Simulation summary

HSEsol gives mercury tantalum oxide (HgTa4O11) (Ima2, orthorhombic) a unit cell volume of 782.1 Å³, a number of formula units Z of 4 and a volume per atom of 12.22 Å³.
MACE-MPA-0 (machine-learned potential) gives cesium lithium cobalt fluoride (CsLiCoF4) (P4/mmm, tetragonal) a unit cell volume (Z = 1) of 121.5 Å³.
rev-vdW-DF2 predicts that HfSe2 (hafnium diselenide) (P42/nmc, tetragonal) has a unit cell volume (6 atoms) of 141.9 Å³ and a volume per atom of 23.65 Å³.
r2SCAN predicts that W2Si (I4/mcm) has a unit cell volume of 172.9 Å³ and a number of atoms in the cell of 12.
r2SCAN gives SnGeO4 (Pnc2, orthorhombic) a unit cell volume of 126.5 Å³, a number of formula units Z of 2 and a volume per atom of 10.54 Å³.
r2SCAN gives Pb6S5Te (C2/m, monoclinic) a unit cell volume (24 atoms) of 672.4 Å³.
r²SCAN+D3(BJ) gives Mo3WS6Se2 (Pmm2, orthorhombic) a unit cell volume of 222.6 Å³ and a number of formula units Z of 1.
PBEsol predicts that MgHg2S3 (Cm) (remark: doubtful: it relaxed to a cell whose proportions differ from the given one's by over 8%) has a unit cell volume (12 atoms) of 292.0 Å³ and a volume per atom of 24.33 Å³.
r²SCAN+rVV10 gives indium gallium aluminum phosphide (In4GaAl3P8) (P1, triclinic) a unit cell volume of 363.5 Å³ and a number of formula units Z of 1.
PBEsol gives Zn3Ni3Pt3Zr2Hf (Imm2, orthorhombic) a unit cell volume (24 atoms) of 359.6 Å³.
LDA predicts that Zn5S2Te3 (I-4m2, tetragonal) has a unit cell volume of 469.2 Å³ and a number of formula units Z of 2.
r2SCAN gives V2MnRu (P4/mmm) a unit cell volume of 53.32 Å³, a number of formula units Z of 1 and a volume per atom of 13.33 Å³.
LDA predicts that intermetallic CoAg2Cu (P4/mmm, tetragonal) has a unit cell volume (Z = 1) of 53.37 Å³ and a volume per atom of 13.34 Å³.
PBE gives Ca4ZnO5 (I4/mmm) a unit cell volume (Z = 2) of 269.0 Å³.
PBEsol gives ordered Ge0.75Sn0.25Se0.875Te0.125 (Pm, monoclinic) a unit cell volume of 375.7 Å³ and a number of atoms in the cell of 16.
r2SCAN gives BaS3 (P-421m) a unit cell volume of 201.5 Å³ and a number of formula units Z of 2.
HSE06 gives Rb2MnI4 (I4/mmm) a unit cell volume (Z = 2) of 620.1 Å³.
r²SCAN+rVV10 predicts that RbSbP2S6 (P21, monoclinic) has a unit cell volume of 499.0 Å³, a number of formula units Z of 2 and a volume per atom of 24.95 Å³.
r²SCANh predicts that GaSrAsO (P63mc, hexagonal) has a unit cell volume of 165.0 Å³ and a number of atoms in the cell of 8.
PBE+D3(BJ) predicts that Al4SeS3 (P-6m2) has a unit cell volume (16 atoms) of 355.3 Å³.
r2SCAN gives intermetallic Cu2Au7 (P-62m, hexagonal) a unit cell volume (Z = 1) of 147.9 Å³ and a volume per atom of 16.43 Å³.
r²SCAN+U predicts that actinium nickel ruthenium oxide (AcNiRuO6) (P312, trigonal) has a unit cell volume (9 atoms) of 118.7 Å³.
r²SCAN+rVV10 predicts that Al3SbO6 (Cmc21) has a unit cell volume (120 atoms) of 1384 Å³.
HSE06 predicts that SnAu2BaTe2Se2 (C2, monoclinic) has a unit cell volume (16 atoms) of 530.3 Å³.